Simulation summary

Crystal & Symmetry & Functional & Remark & Result \\
\hline
BaCO3 & R3m & PBE & - & total magnetic moment per formula unit 0.00 μB \\
Ba$_3$ZnTiWO$_9$ & P6$_3$mc & HSE06 & - & net moment 0.00 μB/formula unit \\
Hf7ZrO16 & I-4m2 & r²SCAN0 & - & magnetic moment 0.00 μB per formula unit \\
CeMg$_3$Pt$_2$ & Pmc2$_1$ & r2SCAN & the magnetic order is undecided & magnetic moment per formula unit 1.06 μB \\
AgAsCl & P$\bar{3}$m1 & r²SCAN+rVV10 & - & total magnetization per formula unit 0.00 Bohr magnetons \\
CaLaF5 & P4/mmm & r2SCAN & - & magnetic moment per formula unit 0.00 μB \\
elpasolite Cs$_2$KCrF$_6$ & - & HSEsol & - & net moment per formula unit 3.0 μB \\
LaTa$_8$C$_8$ & Cmmm & r2SCAN & the magnetic order is undecided & net magnetic moment 0.74 μB per formula unit \\
RhSb & Pnma & r2SCAN & - & total spin moment per formula unit 0.00 μB \\
TlAuS$_2$ & P4/mbm & r²SCAN+rVV10 & - & magnetic moment 0.00 μB per formula unit \\
chondrodite Mg$_5$Si$_2$O$_8$F$_2$ & - & r2SCAN & - & total magnetization 0.00 μB per formula unit \\
TiVO4 & Cmmm & vdW-DF2 & - & magnetic moment per formula unit 1.00 μB \\